DFT results

Q: What does r²SCAN+rVV10 give for amorphous SiBCN (atomic ratio Si:B:C:N = 20:20:45:15, density 2.854 g/cm³) (remark: a learned potential made the glass)?
A: The tensile modulus is 333 GPa, the average coordination number Z is 3.66, the average nearest-neighbor bond length is 1.676 Å, the energy of formation from the elements is 0.0140 eV atom⁻¹ and the p is 3.4 GPa.